We ran PBE0 on tetragonal KN₃ and found that its computed band gap is 6.3 eV.

When a (110)-oriented surface of Fe₂HfF₈ (I4̄2m, no. 121) (3.5 Å film) is calculated with SOGGA (remark: doubtful: the run may have ended in a false, metastable or unconverged electronic or spin state), the computed band gap is 0.4 eV.

When Ca₂GeAs₂ (Cmc2₁, no. 36) is calculated with hybrid DFT (HSE06), the computed band gap is 0.5 eV.

We ran vdW-DF-C09 on AuTlI₂Br₂ (C2/c, no. 15) and found that its computed band gap is 0.0 eV.

We ran hybrid DFT (HSE06) on Na₂OsO₄ (P6̄2m, no. 189) and found that its computed band gap is 1.8 eV.

We ran r2SCAN+rVV10 on NdYNBr₃ (C2/m, no. 12) (remark: 4f levels left out) and found that its computed band gap is 2.1 eV.

When pyrite PtN₂ (+1.5% uniaxial strain along [001], other dimensions held) is calculated with mTASK, the computed band gap is 1.6 eV.

We ran hybrid DFT (HSE06) on Cs₂RbK₂ReO₆ (C2/m, no. 12) and found that its computed band gap is 3.6 eV.

When Na₄RaP₂ (R3̄m, no. 166) (-3% uniaxial strain along [1-100], other dimensions held) is calculated with hybrid DFT (HSE06), the computed band gap is 1.4 eV.

When Li₂SrS₂ (P3̄m1, no. 164) (on the lattice of Li2SrSe2) is calculated with hybrid DFT (HSE06), the computed band gap is 4.3 eV.

When KPrSnSe₃ (P3m1, no. 156) is calculated with hybrid DFT (HSE06) (remark: 4f levels left out), the computed band gap is 1.9 eV.

We ran DFT (r2SCAN) on the (001) surface of SnZnO2 (P-1) (13.3 Å film) and found that its computed band gap is 1.8 eV.

We ran hybrid DFT (HSE06) on Cs2CoO3 (Cmcm) and found that its computed band gap is 3.0 eV.

When CeMo₂O₈ (P3̄m1, no. 164) is calculated with hybrid DFT (HSE06), the computed band gap is 3.7 eV.

We ran hybrid DFT (HSE06) on GaAl₂As₃ (I4̄m2, no. 119) (at 2 GPa) and found that its computed band gap is 2.1 eV.

We ran HSE06+D3 on zincblende InAs and found that its computed band gap is 0.6 eV. In the lab, InAs (F-43m) shows a band gap of 0.36 eV (zinc blende).